Calculated properties

Q: What does r2SCAN give for calcium hydrogen difluoride (Ca(HF2)2) (space group Fddd)?
A: The heat capacity at 50 K and constant volume is 23.1 J/(mol K), the heat capacity at 100 K and constant volume is 60.2 J/(mol K), the heat capacity at 200 K and constant volume is 94.5 J/(mol K), the heat capacity at 298 K and constant volume is 111.3 J/(mol K), the heat capacity at 600 K and constant volume is 143.5 J/(mol K) and the heat capacity at 1000 K and constant volume is 160.3 J/(mol K).

Task: estimate the r2SCAN result for RaZnAsF (space group P4/nmm).
Answer: entropy of lattice vibrations at 50 K 22.4 J/(mol K), entropy of lattice vibrations at 100 K 60.8 J/(mol K), entropy of lattice vibrations at 200 K 117.6 J/(mol K), entropy of lattice vibrations at 298 K 154.8 J/(mol K), entropy of lattice vibrations at 600 K 223.2 J/(mol K) and entropy of lattice vibrations at 1000 K 273.6 J/(mol K)

Task: estimate the PBEsol+DMFT result for Ta4NbW (space group C2/m).
Answer: electronic specific-heat coefficient γ 16.362 mJ/(mol K²)

Q: What does r2SCAN give for Y5Pd2Ag (space group I4/mcm)?
A: The convex hull distance ΔE_hull is 20 meV atom⁻¹, the cohesive energy is 4.49 eV/atom, the Fermi-level density of states is 0.90 per eV per atom, the Sommerfeld constant without mass enhancement is 17.04 mJ/(mol K²) and the density ρ is 6.25 g/cm^3.

Task: estimate the r2SCAN result for AgSn (space group Cmcm).
Answer: convex hull distance ΔE_hull 130 meV atom⁻¹, cohesive energy 2.94 eV/atom, Fermi-level density of states 0.35 per eV per atom, Sommerfeld constant without mass enhancement 1.68 mJ/(mol K²), density ρ 8.49 g/cm^3 and E_form (SOC) 0.134 eV/atom

Q: What does r2SCAN give for HfSe (space group P-6m2)?
A: The convex hull distance ΔE_hull is 0.0 meV atom⁻¹, the cohesive energy is 5.78 eV/atom, the Fermi-level density of states is 0.06 per eV per atom, the Sommerfeld constant without mass enhancement is 0.30 mJ/(mol K²), the density ρ is 11.06 g/cm^3 and the E_form (SOC) is -1.329 eV/atom.

Task: estimate the r2SCAN result for Ca12Cu5In (space group Immm).
Answer: convex hull distance ΔE_hull 44 meV atom⁻¹, cohesive energy 2.71 eV/atom, Fermi-level density of states 0.70 per eV per atom, Sommerfeld constant without mass enhancement 29.5 mJ/(mol K²) and density ρ 2.88 g/cm^3

Task: estimate the PBEsol result for BaMg2O3 (space group Immm).
Answer: lowest zone-center optical phonon frequency (negative if imaginary) 104.5 cm⁻¹, linear CTE α_avg (300 K) 11.40 ppm/K, thermodynamic Grüneisen parameter γ_th at 300 K 1.542, molar heat capacity at constant pressure and 300 K 122.64 J/(mol K) and S(298.15 K) 124.14 J/(mol K)

Task: estimate the PBEsol+DMFT result for LaNi4Ag (space group F-43m).
Answer: electronic specific-heat coefficient γ 44.832 mJ/(mol K²)

Q: What does r2SCAN, harmonic, at constant volume give for Sc2TaC2 (space group P-3m1)?
A: The lattice specific heat at 298 K in the harmonic approximation (r2SCAN) is 95.0 J/(mol K).

Task: estimate the r2SCAN result for MnGa2Se2S2 (space group P1).
Answer: entropy of lattice vibrations at 50 K 27.3 J/(mol K), entropy of lattice vibrations at 100 K 78.4 J/(mol K), entropy of lattice vibrations at 200 K 165.2 J/(mol K), entropy of lattice vibrations at 298 K 226.8 J/(mol K), entropy of lattice vibrations at 600 K 343.7 J/(mol K) and entropy of lattice vibrations at 1000 K 431.9 J/(mol K)

Task: estimate the r2SCAN result for K6Pb2O5 (space group P-1).
Answer: heat capacity at 50 K and constant volume 103 J/(mol K), heat capacity at 100 K and constant volume 191 J/(mol K), heat capacity at 200 K and constant volume 268 J/(mol K), heat capacity at 298 K and constant volume 295 J/(mol K), heat capacity at 600 K and constant volume 316 J/(mol K) and heat capacity at 1000 K and constant volume 321 J/(mol K)

Task: estimate the r2SCAN+rVV10 result for amorphous Hf48Nb22La20Ti10 oxide (remark: a learned potential made the glass).
Answer: phonon entropy S_ph (T = 300 K) 2.49 k_B per atom and zero-point energy (ZPE) 66.6 meV atom⁻¹

Q: What does PBEsol+DMFT give for TaRu2Co (space group P4/mmm)?
A: The electronic specific-heat coefficient γ is 14.172 mJ/(mol K²).

Task: estimate the PET-MAD, by thermodynamic integration result for Zr5C3N2 (space group R-3m).
Answer: m.p. (universal ML force field) 3467 K, heat of fusion by a universal potential 668 kJ/mol and ΔV/V on melting (uMLIP) 16.6 %

Q: What does r2SCAN give for Mg3RuGa2 (space group Immm)?
A: The convex hull distance ΔE_hull is 37 meV atom⁻¹, the cohesive energy is 3.06 eV/atom, the Fermi-level density of states is 0.35 per eV per atom, the Sommerfeld constant without mass enhancement is 4.92 mJ/(mol K²) and the density ρ is 4.90 g/cm^3.